Within r2SCAN with HSE06's shift, amorphous Ge24Sb19Se44S13 (remark: a learned potential made the glass) is found to have an optical constant n at 1550 nm of 2.969.
melt-quenched amorphous InSiTe (atomic ratio In:Si:Te = 12:37:51) was studied in r2SCAN with HSE06's shift (remark: a learned potential made the glass), where its optical constant n at 1550 nm equals 3.349.